DFT results

Q: What does r2SCAN give for Ca₃Au₂AgIn₃ in P6̄2m, hexagonal?
A: The conventional cell volume (9 atoms) is 213.3 Å³ and the volume per atom is 23.70 Å³.

Q: What does SCAN+rVV10 give for NbPt₂Co in P4/mmm, tetragonal?
A: The conventional cell volume is 55.81 Å³ and the number of atoms in the cell is 4.

Q: What does HSE06 give for Co₄Ni₅In in P4/mmm, tetragonal (remark: doubtful: the cell isn't fully relaxed)?
A: The conventional cell volume (10 atoms) is 125.6 Å³.

Task: estimate the MS2 result for YRhGe₃ in I4mm, tetragonal.
Answer: conventional cell volume (Z = 2) 186.8 Å³

Task: estimate the PBEsol result for Ta₅Cd₂C₃ in R3̄m, rhombohedral.
Answer: conventional cell volume (hexagonal axes, Z = 3) 432.5 Å³ and volume per atom 14.42 Å³

Task: estimate the r²SCAN+rVV10 result for L12 NbIr₃.
Answer: conventional cell volume (4 atoms) 58.81 Å³

Q: What does r2SCAN give for Zr₂As₂TeSe in Imm2, orthorhombic?
A: The conventional cell volume is 262.7 Å³, the number of formula units Z is 2 and the volume per atom is 21.89 Å³.

Task: estimate the LDA result for NiAs-type PtBi.
Answer: conventional cell volume 89.00 Å³ and number of atoms in the cell 4